First-principles data

## Ta2V3Co (space group P63/mmc)
DFT-r2SCAN results
conventional cell volume: 172.1 Å³
number of formula units Z: 2

## Sc4MgCu2Ag (space group R-3m)
DFT-r2SCAN results
volume of the conventional unit cell (hexagonal axes, 24 atoms): 458.9 Å³

## triclinic Ca₁₂RhV₇O₃₂ (space group P1)
DFT-r2SCAN results
unit cell volume (Z = 1): 662.5 Å³

## trigonal Zr₃AlC₂N₂ (space group P3m1)
AM05 results
unit-cell volume: 109.3 Å³
number of formula units Z: 1
volume per atom: 13.67 Å³

## monoclinic WNbPt₂ (space group C2/m)
DFT-r2SCAN results
unit-cell volume: 125.7 Å³
number of formula units Z: 2

## tetragonal Ba₅LaRu₂Nb₈O₃₀ (space group P4/m)
DFT-r2SCAN results
conventional cell volume (Z = 1): 627.9 Å³

## monoclinic Cu₁₆Hg₇CdGe₈S₃₂ (space group Cm)
r2SCANh results
cell volume: 2541 Å³
number of atoms in the cell: 128
volume per atom: 19.85 Å³

## LiCuS (space group P63/mmc)
DFT-PBEsol results
conventional cell volume (6 atoms): 85.67 Å³

## rhombohedral Ta₆Al₇ (space group R-3m)
DFT-PBEsol results
volume of the conventional unit cell (hexagonal axes): 621.9 Å³
number of formula units Z: 3

## orthorhombic Tc₃O₈ (space group Cmmm)
DFT-r2SCAN results
cell volume (Z = 2): 281.6 Å³

## orthorhombic Ti₂WGe₂Si₄ (space group C222)
PET-MAD-S 1.6 (machine-learned potential) results
volume of the conventional unit cell: 256.0 Å³
number of formula units Z: 2
volume per atom: 14.22 Å³

## rhombohedral Ba₃Ho₄O₉ (space group R32)
DFT-PBE results
cell volume (hexagonal axes, 48 atoms): 822.2 Å³

## tetragonal ScOsSi (space group P4/nmm)
DFT-r2SCAN results
unit cell volume (6 atoms): 104.8 Å³

## orthorhombic Na₂PdPtP₂S₈ (space group Fmmm)
optB88-vdW results
volume of the conventional unit cell: 1317 Å³
number of atoms in the cell: 56

## monoclinic WS₂ (space group C2/m)
DFT-PBE results
volume of the conventional unit cell: 264.7 Å³
number of formula units Z: 4
volume per atom: 22.06 Å³

## Y4Al3GaO12 (space group P-1)
MACE-MPA-0+D3(BJ) (machine-learned potential) results
cell volume V: 210.2 Å³
number of formula units Z: 1
volume per atom: 10.51 Å³

## tetragonal Fe₂Pt₃Co (space group P4/mmm)
EAM (force field) results
unit cell volume: 77.07 Å³
number of atoms in the cell: 6
volume per atom: 12.85 Å³

## layered LiNiO₂ (space group R-3m)
DFT-PBE results
volume of the conventional unit cell (hexagonal axes): 103.0 Å³
number of formula units Z: 3

## monoclinic MgCd₂HgS₄ (space group Pm)
PET-MAD-S 1.6 (machine-learned potential) results
conventional cell volume: 198.9 Å³
number of formula units Z: 1

## Cr3Si-type V₃As
DFT-PBEsol results
unit cell volume (Z = 2): 101.9 Å³

## monoclinic Y₂Cr₄Al₃C₃ (space group C2/c)
DFT-r2SCAN results
cell volume: 662.9 Å³
number of formula units Z: 4

## B2 IrAl (space group Pm-3m)
DFT (LDA) results
volume of the conventional unit cell (2 atoms): 26.41 Å³

## tetragonal Li₂(BF₄)F (space group I4₁/amd)
DFT-r2SCAN results
volume of the unit cell (32 atoms): 316.5 Å³

## monoclinic BeInAlSe₂S₂ (space group C2)
DFT-r2SCAN results
conventional cell volume (14 atoms): 316.2 Å³
volume per atom: 22.59 Å³